## Mg3N2 (magnesium nitride) (No. 206)
r²SCAN results
rms displacement along one axis at 0 K (Mg): 0.049 Å
rms displacement along one axis at 0 K (N): 0.053 Å

## Fe5CoRh2 intermetallic (No. 139), ε_biax = -1.5% in the (001) plane
GGA-PBEsol results
lattice constant a: 5.696 Å
lattice constant c: 5.912 Å
density: 9.419 g/cm³
mean distance to the nearest neighbour: 2.498 Å
shortest distance from Fe to its first shell of neighbours: 2.498 Å
longest distance from Fe to its first shell of neighbours: 2.498 Å

## Ti4Pt2In5 intermetallic (No. 10)
r²SCAN results
resistivity times mean free path along worst axis: 58.3 ×10⁻¹⁶ Ω m²

## HfRh intermetallic (No. 11)
optB88-vdW results
computed band gap: 0.00 eV
expt.: HfRh (phase not stated): band gap = 0 eV (a metal, no gap)

## UReB4 (uranium rhenium boride) (No. 55)
r²SCAN results
net magnetic moment: 0.00 μB/atom

## K2Te (potassium telluride) (No. 225)
r²SCAN+rVV10 results
isochoric specific heat at 298 K: 0.357 J/(g K)

## Fe2NiAl3 intermetallic (No. 47)
r²SCAN results
volume: 12.4 Å³/atom

## CsIn4I5 (cesium indium iodide) (No. 12)
r²SCAN+rVV10 results
electrons per atom (filled shells, Cs 5p): 6.0
band centre from the valence band top (filled shells, Cs 5p): -8.55 eV
electrons per atom (filled shells, In 5s): 1.9
band centre from the valence band top (filled shells, In 5s): -3.11 eV
electrons per atom (filled shells, In 5p): 1.0
electrons per atom (filled shells, I 5p): 5.3